When cubic perovskite CaHfO3 (Pm-3m) is calculated with r2SCAN+rVV10, the formation energy is -3.53 eV per atom. As measured, CaHfO3 (Pnma) has a formation enthalpy of -433 kcal/mol (298 K).
We ran DFT-r2SCAN on Ruddlesden-Popper CoNdSrO4 (No. 107) and found that its density is 6.81 g/cm³ and its energy above competing phases is -19 meV/atom.
When Ge4C (No. 160) (+3% biaxial strain in the (0001) plane, other dimensions held) is calculated with PET-OMat-S (machine-learned potential), the energy relative to the unstrained cell is 16.65 meV/atom and the mean in-plane stress, positive in tension is 4.433 GPa.
We ran r2SCAN shifted to the HSE06 gap on Na2YWO8P (No. 73) and found that its refractive index at long wavelengths is 1.70, its electronic permittivity is 2.89, its refractive index at 589 nm is 1.72, its birefringence at long wavelengths is 0.041, its birefringence at 589 nm is 0.043 and its Abbe number is 47.
We ran r2SCAN+U on HfNpBaO6 (No. 163) and found that its sizes of spin moments (with spin-orbit coupling, Np) is 0.97 μB and its net spin moment (with spin-orbit coupling) is 0.94 μB per formula unit.
When ordered Hf0.25Zr0.75W2 (No. 160) is calculated with DFT-r2SCAN (remark: metallic, and in good metals electrons carry most of the heat), the bulk over shear modulus is 2.37, the longitudinal sound speed is 4.93 km/s, the transverse sound speed is 2.56 km/s, the mean sound speed is 2.87 km/s, the Debye temperature is 323 K and the minimum lattice thermal conductivity is 0.80 W/(m K).
We ran r2SCAN shifted to the HSE06 gap on AmCmV2O8 (No. 119) and found that its refractive index at long wavelengths is 2.03, its electronic permittivity is 4.13, its refractive index at 589 nm is 2.08, its birefringence at long wavelengths is 0.139, its birefringence at 589 nm is 0.149 and its Abbe number is 29.
We ran r2SCAN+rVV10 shifted to the HSE06 gap on YCe2Na3Se6 (No. 12) and found that its refractive index at 589 nm (perpendicular to the ab plane) is 2.14, its refractive index at 589 nm (along a) is 2.26 and its refractive index at 589 nm (along b) is 2.26.
When LiNaKBr3 (No. 11) is calculated with r2SCAN+rVV10, the electron mass (along b) is 0.38 m_e and the electron mass (across that direction) is 0.39 m_e.
When AuBiS2 (No. 166) is calculated with r2SCAN+rVV10, the highest mode slope is 7.8 cm-1/GPa, the highest mode Gruneisen parameter is 0.86, the least Gruneisen parameter of modes from 50 cm-1 is 0.46 and the bulk modulus is 44 GPa.
When Sc2HfNiIr2Al3 (Amm2) is calculated with DFT-r2SCAN, the colour CIELAB (L*) is 77, the colour CIELAB (a*) is -1, the colour CIELAB (b*) is -3 and the colour CIELAB (C*) is 4.
When MnK3O4 (No. 121) is calculated with r2SCAN+U, the largest spin moment within a sphere is 1.57 μB.
We ran N12-SX on Hf3ZrSe3Te5 (P3m1) (at 4 GPa) and found that its calculated band gap is 0.00 eV.
We ran RPA@r2SCAN on ScTiB4 (P6/mmm) (1 + 1 superlattice) and found that its formation energy is -0.96 eV per atom.
We ran DFT-r2SCAN on Hf8PtMg15O32 (No. 1) and found that its magnetic moment is 0.00 μB per atom.
When La on Sr's site in SrLaGaO4 (I4mm) (in the growth that favours it most) is calculated with r2SCAN with HSE06 band edges (remark: further charges may be stable), the formation energy with Fermi level at valence band top (charge +1) is -3.15 eV and the formation energy with Fermi level at valence band top (charge 0) is 1.62 eV.
When GaTi4N2 (No. 63) is calculated with DFT-r2SCAN, the interband ε2 (0.5 eV) is 54, the interband ε2 (0.75 eV) is 42, the interband ε2 (1 eV) is 35, the interband ε2 (1.25 eV) is 30, the interband ε2 (1.5 eV) is 23 and the interband ε2 (2 eV) is 17.
We ran r2SCAN+U on Ag2Ni3HP3O12 (No. 46) and found that its mean Bader charge (Ag) is 0.73 e, its mean Bader charge (Ni) is 1.41 e, its mean Bader charge (H) is 0.66 e, its mean Bader charge (P) is 3.84 e and its mean Bader charge (O) is -1.49 e.
We ran DFT-r2SCAN on the (100) surface of InPdSr (No. 62) (terminated by Sr over In) and found that its tensile surface stress averaged over directions is 1.0 N/m.
When C10H17N3O5S (No. 4) is calculated with r2SCAN+rVV10 shifted to the HSE06 gap, the refractive index at long wavelengths is 1.85, the electronic permittivity is 3.43, the refractive index at 589 nm is 1.96, the birefringence at long wavelengths is 0.256, the birefringence at 589 nm is 0.369 and the Abbe number is 8.5.
We ran DFT-HSE06 on TlCs3F6 (No. 139) and found that its onset of strong absorption (10 per μm) is 6.471 eV, its reflectance at 589 nm is 4.010 %, its refractive index at 589 nm is 1.501, its extinction coefficient at 589 nm is 0.000, its refractive index at 193 nm is 1.749 and its extinction coefficient at 193 nm is 0.141.
We ran DFT-r2SCAN on Sn2Pd6Te (No. 189) and found that its shear modulus is 35.7 GPa, its Young's modulus is 98.4 GPa, its Poisson ratio is 0.38, its density is 10.7 g/cm³, its hydrostatic bulk modulus is 129 GPa and its universal anisotropy index is 0.24.
We ran DFT-r2SCAN on Zn2Ag3CuSr4 (No. 8) (+1% biaxial strain in the (001) plane) and found that its volume is 27.1 Å³ per atom.
When Au on Si's site in beta-Si3N4 (P63/m) is calculated with DFT-HSE06, the transition level above valence band (+1/0) is 0.38 eV, the transition level below conduction band (+1/0) is 5.39 eV, the transition level above valence band (0/-1) is 1.30 eV, the transition level below conduction band (0/-1) is 4.47 eV, the transition level above valence band (-1/-2) is 2.40 eV and the transition level below conduction band (-1/-2) is 3.37 eV.